{"compound": "sodium protactinium ruthenium phosphide (NaPaRu8P24)", "space_group": "Pm-3, No. 200", "method": "r2SCAN", "volume [Å³ per atom]": 15}
{"compound": "monoclinic ZrO2", "system": "complex of zirconium-site niobium and zirconium-site lanthanum", "method": "r2SCAN", "transition level above valence band (0/-1) [eV]": 3.39, "transition level above valence band (-1/-2) [eV]": 3.90}
{"compound": "rubidium titanium fluoride (Rb2TiF6)", "space_group": "P63mc, No. 186", "method": "r2SCAN", "remark": "signs depend on the cell's orientation", "piezoelectric strain coefficient (d15) [pC/N]": -1.3, "piezoelectric strain coefficient (d31) [pC/N]": 0.9, "piezoelectric strain coefficient (d33) [pC/N]": 2.2}
{"compound": "yttrium gallium oxide (Y3GaO6)", "space_group": "Cmc21, No. 36", "system": "at 4 GPa", "method": "HSE06", "longest distance from Ga to its first shell of neighbours [Å]": 1.860, "change in volume [%]": -2.519}
{"compound": "Mg3GeN", "space_group": "Pm-3m", "method": "r2SCAN", "reflectance (450 nm) [%]": 23, "reflectance (550 nm) [%]": 13, "reflectance (633 nm) [%]": 34, "reflectance (650 nm) [%]": 39}
{"compound": "InSbSe3", "space_group": "Cmc21, No. 36", "system": "mobile electrons", "method": "r²SCAN with spin–orbit coupling", "remark": "The undoped crystal's own electrons and holes change the coefficient by 10 μV/K or more up to 10¹⁸ per cm³ at 600 K and up to 10¹⁹ at 900 K, and the second set's often at heavier doping and lower temperature too. Those values hang on the gap, and on giving electrons and holes the same relaxation time. r2SCAN usually makes a gap too narrow. HSE06 gives these bands a gap of 0.58 eV", "highest power factor over relaxation time (with a coefficient of at least 100 microvolt per K, 300 K) [×10¹⁰ W/(m K² s)]": 3.1, "highest power factor over relaxation time (with a coefficient of at least 100 microvolt per K, 600 K) [×10¹⁰ W/(m K² s)]": 13}
{"compound": "HfCu2Zn3", "space_group": "P63/mmc", "method": "r2SCAN", "shear modulus [GPa]": 49.9, "Young's modulus [GPa]": 132, "Poisson ratio": 0.33, "density [g/cm³]": 9.63, "hydrostatic bulk modulus [GPa]": 126, "universal anisotropy index": 0.01}
{"compound": "Cu-Al compound Cu3Al", "space_group": "P4/mmm, No. 123", "method": "r2SCAN", "states at the Fermi level per eV per atom of its element (Cu 3d)": 0.093, "states at the Fermi level per eV per atom of its element (Al 3p)": 0.49}
{"compound": "yttrium platinum aluminum silicide (Y2Pt3Al4Si)", "space_group": "P-4m2, No. 115", "method": "r2SCAN", "electrons per atom (filled shells, Si 3p)": 2.9, "band centre from the Fermi level (filled shells, Si 3p) [eV]": -4.05}
{"compound": "gallium antimonide (111)A covered by hexagonal molybdenum disulfide (0001)", "method": "r²SCAN+rVV10", "work of separation [J/m²]": 0.36, "shortest distance across [Å]": 3.14, "interface dipole [eV]": 0.69}
{"compound": "CuGeON", "space_group": "Pmc21, No. 26", "method": "r2SCAN", "electron Frohlich coupling": 0.788, "electron polaron binding [meV]": 49, "electron polaron mass [m_e]": 0.61, "hole Frohlich coupling": 1.30, "hole polaron binding [meV]": 84, "hole polaron mass [m_e]": 1.6}
{"compound": "Im-3m Mo(110) on P63/mmc WS2(0001)", "method": "r²SCAN+rVV10 with HSE06 band edges", "remark": "this method failed a lab check: a barrier's change between two metals on one substrate", "electron barrier [eV]": 0.581, "hole barrier [eV]": 0.923}
{"compound": "magnesium hydroxide/MoSi2N4 bilayer", "method": "r²SCAN+rVV10 with HSE06 band edges", "electron barrier from the lower sheet into the upper [eV]": 2.66}
{"compound": "silver niobium sulfide (Ag2Nb2S5)", "space_group": "P21/m, No. 11", "method": "r²SCAN+rVV10", "theoretical band gap [eV]": 0.0}
{"compound": "hafnium zirconium palladium antimonide (Hf3Zr3PdSb2)", "space_group": "P-62m, No. 189", "method": "r2SCAN", "density of states within about 0.2 eV of the Fermi level [states/eV per atom]": 0.584}
{"compound": "yttrium platinum germanide (YPtGe)", "space_group": "Imm2, No. 44", "method": "r2SCAN", "states at the Fermi level per eV per atom of its element (Y 4d)": 0.36, "states at the Fermi level per eV per atom of its element (Pt 5d)": 0.18, "states at the Fermi level per eV per atom of its element (Ge 4s)": 0.018, "states at the Fermi level per eV per atom of its element (Ge 4p)": 0.28}